Calculated properties

Compound	Space group	Method	Result
PaOsSe$_{4}$	P2/m	r2SCAN+rVV10	unit cell volume 144.0 Å³; number of formula units Z 1
BaPdCuAl	R3m	r²SCAN	unit cell volume (hexagonal axes) 283.7 Å³; number of atoms in the cell 12
CaGe$_{2}$As$_{2}$	R$\bar{3}$m	r2SCAN+rVV10	unit cell volume (hexagonal axes) 332.7 Å³; number of atoms in the cell 15; volume per atom 22.18 Å³
RbPdAuCl4	P-1	r²SCAN	unit cell volume 389.9 Å³; number of formula units Z 2
Ta5Mn4Co	P4/mmm	MACE-MPA-0 (machine-learned potential)	unit cell volume (Z = 1) 142.8 Å³
ScNbP$_{2}$I$_{2}$	P2/m	PBE+D3(BJ)	unit cell volume 144.5 Å³; number of formula units Z 1
KNaNiP2	Fmmm	r²SCAN	unit cell volume 822.8 Å³; number of formula units Z 8; volume per atom 20.57 Å³
WNbS$_{2}$Se$_{2}$	P$\bar{6}$m2	PBE+D3(BJ)	unit cell volume 115.2 Å³; number of atoms in the cell 6
Ru$_{2}$WO$_{6}$	P2/c	r²SCAN	unit cell volume (Z = 4) 376.6 Å³; volume per atom 10.46 Å³
ZnMo2O4	Ima2	r²SCAN	unit cell volume (Z = 4) 306.6 Å³; volume per atom 10.95 Å³
Cr$_{3}$NF$_{5}$	P1	r2SCAN+U	unit cell volume 108.8 Å³; number of formula units Z 1
Ga$_{2}$S$_{3}$	Imm2	r²SCAN	unit cell volume (10 atoms) 219.7 Å³